Calculated properties

Within r2SCAN meta-GGA, CsBaHgF6 (Imma) is found to have a hole mass (along c) of 9.5 m_e and a hole mass (along a) of 15 m_e.
Within HSE06 hybrid DFT, the v_Se defect in ordered GeSe0.25S0.75 (P-1, No. 2) is found to have a transition level above valence band (+2/0) of 0.56 eV, a transition level below conduction band (+2/0) of 1.08 eV, a transition level above valence band (0/-1) of 1.09 eV, a transition level below conduction band (0/-1) of 0.56 eV, a transition level above valence band (-1/-2) of 1.10 eV and a transition level below conduction band (-1/-2) of 0.54 eV.